Simulation summary

With r²SCAN, we obtain for tetragonal Sr2Pd3PtZn4 (space group #115) a width of hyperbolic range of 0.00 eV and a mean interband ε2 from 800 to 2500 nm of 48. Calculations on orthorhombic Y2Zn3Al (space group #69) with r²SCAN yield a width of hyperbolic range of 0.00 eV and a mean interband ε2 from 800 to 2500 nm of 25. Calculations on SrFeF6 (space group R-3m) with r2SCAN+U yield a width of hyperbolic range of 0.31 eV and a mean interband ε2 from 800 to 2500 nm of 0.21. With r²SCAN, we obtain for Sc4Mg3Pd (space group P4/mmm) a width of hyperbolic range of 0.00 eV and a mean interband ε2 from 800 to 2500 nm of 27.